[r²SCAN] YCrOSe2 (C2/m): elastic stiffness C44 = 60.3 GPa, elastic stiffness C55 = 39.0 GPa, elastic stiffness C66 = 70.1 GPa, elastic stiffness C15 = -0.7 GPa, elastic stiffness C25 = -7.3 GPa, elastic stiffness C35 = 14.3 GPa